Simulation summary

rMS-RPBEl run on Al3Pt2U in P6/mmm (remark: not the ground state) finished: cell volume per atom = 17.3 A^3/atom